First-principles data

orthorhombic Cs4Ba3Bi(CO3)4SeF3 (Pmm2, No. 25) / HSE06 with spin-orbit coupling / spin splitting at the bottom of the conduction band with the HSE06 hybrid functional 379 meV / CBM k-linear spin-splitting strength (HSE06+SOC) 9.16 eV Å / HSE06 Rashba fraction of the CBM spin texture 60 % / fraction of the CBM spin texture along a single axis (HSE06) 99 % / overall weight of one spin axis in the CB-edge spin texture with the HSE06 hybrid functional 99 % / HSE06 VBM valley splitting 0.000 meV